Calculated properties

triclinic CsAs$_{3}$O$_{4}$Cl$_{2}$ (space group P1) / r2SCANh / volume of the conventional unit cell (10 atoms) 232.7 Å³
anti-CdI2-type Ta$_{2}$C / MS-PBEl / volume of the conventional unit cell (3 atoms) 41.21 Å³ / volume per atom 13.74 Å³